A15 Mo3Os in Pm-3n was studied in r²SCAN, where its unit-cell volume equals 122.7 Å³, its number of formula units Z equals 2 and its volume per atom equals 15.34 Å³.

Within rVV10, LaSeCl in Pmmn is found to have a unit cell volume of 180.8 Å³ and a number of formula units Z of 2.

Sr3WO6 in C2/m was studied in PET-OMat-S (machine-learned potential), where its unit-cell volume (20 atoms) equals 308.7 Å³.

SiBCP in P3m1 was studied in HSE06, where its unit-cell volume equals 44.64 Å³ and its number of formula units Z equals 1.

PdTi2Si2 in P4/mbm was studied in HSE06, where its cell volume equals 145.7 Å³ and its number of formula units Z equals 2.

Within PET-OMAD-S+D3(BJ) (machine-learned potential), InAg2LaO4 in P-3m1 is found to have a unit-cell volume (Z = 1) of 130.6 Å³ and a volume per atom of 16.33 Å³.

MnFeTe2 in P-3m1 was studied in PET-OMat-S (machine-learned potential), where its conventional cell volume (Z = 1) equals 77.48 Å³.

Within PET-OMat-S (machine-learned potential), MgCdSSe in P3m1 is found to have a unit-cell volume of 106.0 Å³ and a number of formula units Z of 1.